| Crystal | Space group | Case | Theory | Remark | Result |
|---|---|---|---|---|---|
| Ga₂LaRu₂ | I4/mmm, No. 139 | - | HSE06 | - | minimum optical phonon frequency ω_min at the Γ point (imaginary modes negative) 103.6 cm^-1 |
| TaPt | Pmma | +2% uniaxial strain along [001], other dimensions held | MACE-MPA-0 (machine-learned potential) | - | minimum optical phonon frequency ω_min at the Γ point (imaginary modes negative) 29.91 cm^-1 |
| MgPt₂ScY | I-4m2, No. 119 | - | SevenNet-0 (machine-learned potential) | - | minimum optical phonon frequency ω_min at the Γ point (imaginary modes negative) 56.83 cm^-1 |
| NaBiSTe | R3m | - | PET-OMAD-S (machine-learned potential) | - | minimum optical phonon frequency ω_min at the Γ point (imaginary modes negative) 76.33 cm^-1 |
| YHfNi2 | P4/mmm | - | MACE-MPA-0 (machine-learned potential) | - | minimum optical phonon frequency ω_min at the Γ point (imaginary modes negative) 63.27 cm^-1 |
| Fe₃Mn₂ | Fmmm, No. 69 | at 3 GPa | PET-OMat-S (machine-learned potential) | - | minimum optical phonon frequency ω_min at the Γ point (imaginary modes negative) 56.72 cm^-1 |
| TiCu3 | Pmmn | -1.5% uniaxial strain along [100] | EAM (force field) | - | minimum optical phonon frequency ω_min at the Γ point (imaginary modes negative) 79.22 cm^-1 |
| C₅₀H₆₀N₄S₂ | P-1, No. 2 | - | rVV10 | doubtful: the cell isn't fully relaxed | minimum optical phonon frequency ω_min at the Γ point (imaginary modes negative) 28.43 cm^-1 |
| Cu₄SbSn | R-3m, No. 166 | - | HSE06 | - | minimum optical phonon frequency ω_min at the Γ point (imaginary modes negative) -40.07 cm^-1 |
| BiBr₅Cs₂IIn | P1, No. 1 | - | r2SCAN | doubtful | minimum optical phonon frequency ω_min at the Γ point (imaginary modes negative) 19.17 cm^-1; average high-frequency dielectric constant 5.229; direction-averaged n(0) 2.287 |
| BaN₂Zn₂ | P-3m1, No. 164 | - | PBEsol | - | minimum optical phonon frequency ω_min at the Γ point (imaginary modes negative) 92.74 cm^-1 |
| hexagonal tungsten carbide | P-6m2, No. 187 | +1.6% uniaxial strain parallel to [0001] | rev-vdW-DF2 | - | minimum optical phonon frequency ω_min at the Γ point (imaginary modes negative) 553.3 cm^-1 |
| Cl₅Rb₂Sc | P4/mmm, No. 123 | with the lattice vectors of Cs₂ScCl₅ | r2SCAN | - | minimum optical phonon frequency ω_min at the Γ point (imaginary modes negative) 16.58 cm^-1; average high-frequency dielectric constant 2.385; direction-averaged n(0) 1.544; birefringence Δn (ne − no) 0.044 |
| ReVB2 | Amm2 | - | PBEsol | - | minimum optical phonon frequency ω_min at the Γ point (imaginary modes negative) 229.0 cm^-1 |
| Mo4AlC2As | P-6m2 | - | PBEsol | - | minimum optical phonon frequency ω_min at the Γ point (imaginary modes negative) 61.16 cm^-1; basal-plane ρe-ph at 300 K 38.50 μΩ-cm; c-axis ρe-ph at 300 K 169.8 μΩ-cm; EPC constant λ 1.117; electronic mean free path at T = 300 K 1.899 nm |
| ordered Sn₀.₂₅Ge₁.₇₅C | P3m1, No. 156 | -0.5% uniaxial strain parallel to [11-20] | r2SCAN | - | minimum optical phonon frequency ω_min at the Γ point (imaginary modes negative) 44.68 cm^-1 |
| Al₂MoRu₃ | P4/mmm, No. 123 | with the lattice vectors of MoRu₃Si₂ | HSE06 | - | minimum optical phonon frequency ω_min at the Γ point (imaginary modes negative) 134.9 cm^-1 |
| C₃GeMo₃Sn | Amm2, No. 38 | - | PET-OMat-S (machine-learned potential) | - | minimum optical phonon frequency ω_min at the Γ point (imaginary modes negative) 75.42 cm^-1 |
| Al4As3Sb | Pmm2 | +1% biaxial strain in the (001) plane | PBEsol | - | minimum optical phonon frequency ω_min at the Γ point (imaginary modes negative) 66.26 cm^-1; average κL at 300 K 36.00 W/(m·K); isotopically pure lattice thermal conductivity κ_pure at 300 K, averaged over x, y and z 36.38 W/(m·K) |
| ClCs₂Cu | Cmcm, No. 63 | - | PBEsol | - | minimum optical phonon frequency ω_min at the Γ point (imaginary modes negative) 14.57 cm^-1 |
| CaPtSiGe2 | I4mm | -1.2% biaxial strain in the (110) plane | HISS | - | minimum optical phonon frequency ω_min at the Γ point (imaginary modes negative) 109.0 cm^-1 |
| AlCaNi₄ | F-43m, No. 216 | with the lattice vectors of CaMgNi₄ | HSEsol | - | minimum optical phonon frequency ω_min at the Γ point (imaginary modes negative) 116.6 cm^-1 |
| BeZn5SSe5 | Pm | - | r2SCAN | - | minimum optical phonon frequency ω_min at the Γ point (imaginary modes negative) 51.76 cm^-1; average high-frequency dielectric constant 6.103; direction-averaged n(0) 2.470 |
| AgMg₂Pt | P4/mmm, No. 123 | - | HSE06 | - | minimum optical phonon frequency ω_min at the Γ point (imaginary modes negative) 83.26 cm^-1 |